Simulation summary

HSE06 run on MgAl2SbAsSe4 (R-3m) finished: calculated energy gap = 0.45 eV
r²SCAN, harmonic run on Ba3InSe4Cl (I4/mcm) finished: softest optical mode frequency at the Γ point (r2SCAN, negative for an unstable mode) = -9 cm^-1, highest q = 0 phonon frequency from the analytic part of the r2SCAN dynamical matrix = 239 cm^-1, r2SCAN frequency of the softest cell-doubling mode (imaginary shown as negative) = -33 cm^-1, largest-magnitude imaginary frequency in the r2SCAN phonon spectrum (shown as negative, 0 if none) = -33 cm^-1, highest phonon frequency calculated with r2SCAN = 259 cm^-1